First-principles data

DFT-PBEsol gives C (Fd-3m) (-2% biaxial strain in the (001) plane) an E_strain of 17.41 meV/atom and an average in-plane normal stress (+ tensile, − compressive) of -25.25 GPa.